First-principles data

1. YCoO3 in Pnma, Co vacancy: r²SCAN with HSE06 band edges (remark: further charges may be stable) zero-phonon line for electron capture in charge state -2 2.31 eV, relaxation energy for electron capture in charge state -2 0.49 eV, average phonon energy ⟨ħω⟩ for electron trapping at a defect of charge -2 66 meV, lower bound on the HR factor for electron capture at charge -2 7.5, classical electron capture barrier ΔE_b (initial charge -2) 1.67 eV, E_em (radiative e⁻ capture, initial charge -2) 1.82 eV
2. monoclinic barium bismuthate in C2/m, Va_O, site 8j at 0.04 0.26 0.3, in the growth that favours it most: r²SCAN with HSE06 band edges (remark: further charges may be stable) formation energy in the +2 charge state with the Fermi level at the valence band maximum -0.59 eV, formation energy in the +1 charge state with the Fermi level at the valence band maximum 0.08 eV, formation energy in the 0 charge state with the Fermi level at the valence band maximum 0.76 eV
3. EuMgPb2 in P4/mmm: DFT-r2SCAN (ρλ)_max (worst transport axis) 17.6 ×10⁻¹⁶ Ω m²
4. Na2BiSbS4 in P2/m: r²SCAN shifted to the HSE06 gap refractive index at 589 nm normal to the ab plane 3.17, refractive index along the a axis at 589 nm 3.57, n_b(589 nm) 3.58
5. PdRh2Se4 in C2/m: DFT-r2SCAN Pd 4d partial density of states at the Fermi level per eV per Pd atom 0.76, Rh 4d partial density of states at the Fermi level per eV per Rh atom 0.44, Se 4p partial density of states at the Fermi level per eV per Se atom 0.44
6. intermetallic Ti5Co in P63/mmc, Va_Co^0, 36-atom cell: DFT (LDA) (remark: doubtful: the average over energy may be far from the value at the Fermi level itself, and can even change the other way) DOS within ~0.4 eV of E_F 1.281 states/eV per atom
7. SrZnSn(PO4)2 in P-1: DFT-r2SCAN highest polar LO phonon frequency 1174 1/cm
8. Ni4RhPt in P4/mmm: DFT-r2SCAN E_form -0.01 eV atom⁻¹
9. CuAuGa2O4 in P-6m2: DFT-r2SCAN calculated SOC-corrected minimum direct gap 1.80 eV
10. Pb2Ti3O8 (lead titanium oxide) in C2/m, Ti_i: DD-RSH-CAM (+4/+3) level relative to the valence band maximum 2.10 eV, (+4/+3) level's depth below the conduction band minimum 1.57 eV
11. Cu2AlBSe4 in I-4, V on Cu's site, site 2a at 0 0 0: r²SCAN with HSE06 band edges no-phonon line energy for hole trapping by the defect in charge state 0 1.64 eV, lattice reorganization energy λ (h⁺ capture, initial q = 0) 0.18 eV, mean energy of the phonons coupled to hole capture by a centre of charge 0 30 meV, lower-bound Huang-Rhys factor for capture of a hole by the defect with charge 0 6.2, classical hole capture barrier from the configuration coordinate diagram (initial charge 0) 2.91 eV, emission maximum assuming radiative hole capture by a center of charge 0 1.46 eV
12. Na3CeHo2S6 in C2/m: r²SCAN shifted to the HSE06 gap refractive index at 589 nm normal to the ab plane 2.04, refractive index along the a axis at 589 nm 2.15, n_b(589 nm) 2.15